Within MACE-MPA-0 (machine-learned potential), tetragonal AlAg2Li (No. 123) is found to have a cell volume V of 64.37 Å³, a number of formula units Z of 1 and a volume per atom of 16.09 Å³.
hexagonal VKF3 (No. 194) was studied in r2SCAN+U, where its unit cell volume (Z = 4) equals 293.8 Å³.
ZrAg3 (P63/mmc) was studied in r2SCAN+SOC, where its unit cell volume (8 atoms) equals 148.9 Å³ and its volume per atom equals 18.62 Å³.
Within r2SCAN+rVV10, hexagonal Ti5NaO4 (No. 194) is found to have a volume of the conventional unit cell (20 atoms) of 226.2 Å³.
Within r2SCAN meta-GGA, hexagonal Ir12Ba2Si7 (No. 174) is found to have a unit cell volume of 329.5 Å³ and a number of atoms in the cell of 21.
Within DFT (PBEsol), rhombohedral MnTlF6 (No. 148) (remark: doubtful: two programs disagree under PBEsol) is found to have a unit cell volume (hexagonal axes) of 358.9 Å³, a number of atoms in the cell of 24 and a volume per atom of 14.96 Å³.
Within DFT (PBEsol), monoclinic AuMgRbSe2 (No. 13) (remark: doubtful: it relaxed to a cell whose proportions differ from the given one's by over 8%) is found to have a unit cell volume of 274.2 Å³, a number of atoms in the cell of 10 and a volume per atom of 27.42 Å³.
monoclinic CrLiF5 (No. 14) was studied in PBE+U, where its unit-cell volume (28 atoms) equals 395.4 Å³.